DFT results

Calculations on electrons in Pd3PtS4 (P42/m) with HSE06 + SOC yield a maximum PF/τ at room temperature with a Seebeck coefficient of at least 100 μV/K in magnitude of 3.6 ×10¹⁰ W/(m K² s) and a maximum PF/τ at 600 K with a Seebeck coefficient of at least 100 μV/K in magnitude of 18 ×10¹⁰ W/(m K² s).
With PBEsol+DMFT at 600 K with a fixed double counting, paramagnetic, we obtain for the scandium titanium manganese carbide Sc3Ti12MnC16 (Im-3m) (double counting: fixed, bands: pbesol, kelvin: 600) an energy gap from paramagnetic DMFT of 0.0 eV, a maximum persistent local magnetic moment along one axis in the paramagnetic state (DMFT) of 2.08 Bohr magnetons and a largest equal-time local moment along one axis in DMFT of 2.64 Bohr magnetons.
Calculations on Ge2SiN4 (Imma) (-2.25% biaxial strain in the (001) plane, other dimensions held) with DFT (PBEsol) yield an E(ε) − E(0) of 18.64 meV per atom and an average in-plane stress (tensile positive) of -14.94 GPa.
Calculations on Y6GeAs2Te3 (C2/m) with r²SCAN+rVV10 yield an electric field gradient (EFG) Vzz at germanium nuclei of 0.86 ×10²¹ V/m², a quadrupole asymmetry parameter for germanium of 0.49, an unsigned quadrupole coupling constant (QCC) of Ge of 4.05 MHz, a highest ν_NQR(Ge) of 0.662 MHz, an electric field gradient (EFG) Vzz at arsenic nuclei of 0.81 ×10²¹ V/m² and a quadrupole asymmetry parameter for arsenic of 0.46.
With r2SCAN meta-GGA, we obtain for YBiO2S (P3m1) a non-SOC r2SCAN band gap of 2.79 eV.
With r2SCAN meta-GGA, we obtain for the iridium zirconium germanide Ir2ZrGe (Cmcm) an iridium 5d density of states at the Fermi energy per eV per iridium atom of 0.79, a zirconium 4d density of states at the Fermi energy per eV per zirconium atom of 0.46, a germanium 4s density of states at the Fermi energy per eV per germanium atom of 0.045 and a germanium 4p density of states at the Fermi energy per eV per germanium atom of 0.21.
Calculations on the Mn-Ni-Ir compound Mn2Ni3Ir3 (Pmmm) with r2SCAN meta-GGA yield an electric field gradient (EFG) Vzz at manganese nuclei of 1.24 ×10²¹ V/m², an unsigned quadrupole coupling constant (QCC) of Mn of 9.87 MHz and a highest ν_NQR(Mn) of 2.93 MHz.
With DFT-LDA, we obtain for a (10-10) slab of Hf-Pt-Al compound HfPtAl (P-62m) (12.3 Å thick film) (remark: doubtful: it includes the strain energy of another functional's geometry) a specific surface energy of 2.35 J/m².
Calculations on Bi4Te4SeS (P2/m) with r²SCAN+rVV10 yield a mixing enthalpy with respect to R-3m Bi2Te2Se and R-3m Bi2Te2S of 2.326 meV per atom.
With r2SCAN meta-GGA, we obtain for PtAu2Zn3 (P4/mmm) a R(450 nm) of 54 %, a R(550 nm) of 62 %, a R(633 nm) of 79 % and a R(650 nm) of 81 %.
With r²SCAN+rVV10, we obtain for amorphous 52.9SiO2-25.7Al2O3-21.3Y2O3 (mol%) (remark: a learned potential made the glass) a density d of 3.54 g/cm3.
Calculations on Sc4CSb2N (P-3m1) with r2SCAN meta-GGA yield a total DOS at the Fermi energy calculated with SOC of 0.51 per eV per atom.
With r²SCAN+U+rVV10, we obtain for SnVI4 (C2/m) an energy above hull (E_hull) of 27 meV per atom, a ρ_calc of 5.06 g/cm3 and a DFT+SOC formation energy of -0.602 eV atom⁻¹.
With r2SCAN meta-GGA, we obtain for the uranium cobalt germanide U3Co4Ge7 (I4/mmm) a uranium 6d density of states at the Fermi energy per eV per uranium atom of 0.44, a uranium 5f density of states at the Fermi energy per eV per uranium atom of 1.45, a cobalt 3d density of states at the Fermi energy per eV per cobalt atom of 0.62, a germanium 4s density of states at the Fermi energy per eV per germanium atom of 0.031 and a germanium 4p density of states at the Fermi energy per eV per germanium atom of 0.21.
Calculations on P-phase copper(I) tetrathiomolybdate with r²SCAN and r²SCAN+rVV10 (remark: signs depend on the cell's orientation) yield an ionic contribution to the electro-optic coefficient r41 of 0.07 pm/V and an ionic contribution to the electro-optic coefficient r63 of 0.27 pm/V.
With HSE06 + SOC, we obtain for electrons in the conduction band of Hf-Pd-Al-Bi compound Hf2Pd2AlBi (I-42d) a thermopower at 900 K for a doping level of 1e+18 cm⁻³ of -146 uV/K, a thermopower at 900 K for a doping level of 1e+19 cm⁻³ of -314 uV/K, a thermopower at 900 K for a doping level of 1e+20 cm⁻³ of -262 uV/K and a thermopower at 900 K for a doping level of 1e+21 cm⁻³ of -111 uV/K.
Calculations on the Sr-Ag-Zn-Sn compound SrAgZnSn2 (I-4m2) with r2SCAN meta-GGA yield an electric field gradient (EFG) Vzz at zinc nuclei of -2.42 ×10²¹ V/m², a quadrupole asymmetry parameter for zinc of 0.00, an unsigned quadrupole coupling constant (QCC) of Zn of 7.14 MHz, a highest ν_NQR(Zn) of 2.14 MHz, an electric field gradient (EFG) Vzz at tin nuclei of 8.04 ×10²¹ V/m² and a quadrupole asymmetry parameter for tin of 0.35.
Calculations on the point defect As_Ge in In2GeS4 (Pnma) (optimal growth conditions for forming the defect) with r²SCAN with HSE06 band edges yield a formation energy E_f of the defect with charge +1 for a Fermi level at the top of the valence band of 0.21 eV, a formation energy E_f of the defect with charge 0 for a Fermi level at the top of the valence band of 1.37 eV and a formation energy E_f of the defect with charge -1 for a Fermi level at the top of the valence band of 2.75 eV.
With r²SCAN shifted to the HSE06 gap + SOC, we obtain for the strontium calcium lead sulfide Sr2CaPbS4 (P2/m) a direct optical absorption onset E_onset at 1 μm⁻¹ of 2.93 eV, a calculated E_onset − Eg of 0.05 eV, a direct optical absorption onset E_onset at 10 μm⁻¹ of 3.42 eV, a direct absorption coefficient at 589 nm of 0.00 per μm and an ideal PCE at 0.5 μm absorber thickness (direct transitions only) of 5.4 %.
Calculations on CaTe(100)/LuNiSb(100) with r²SCAN+rVV10 yield a separation work of 1.61 J/m², a minimum interfacial distance of 2.68 angstrom and a dipole potential step across the interface of -0.770 eV.
Calculations on SrPa2PuO8 (I-4m2) with r2SCAN meta-GGA yield a formation enthalpy of -3.76 eV atom⁻¹.
With HSE06+D3, we obtain for C4Cl3CoO4Pb (R3) (with the lattice vectors of C4Cl3CoO4Ge) (remark: doubtful) a hole effective mass (harmonic mean over directions) of 3.308 m_0.
With r²SCAN+rVV10, we obtain for the calcium bismuth oxide Ca2Bi10O17 (Cm) an energy above hull (E_hull) of 106 meV per atom, a cohesive energy per atom of 4.22 eV atom⁻¹, a ρ_calc of 7.96 g/cm3 and a DFT+SOC formation energy of -1.379 eV atom⁻¹.
With r2SCAN meta-GGA, we obtain for the Sc-Zr-Co compound ScZr3Co4 (Pmmm) a bulk modulus B of 127 GPa.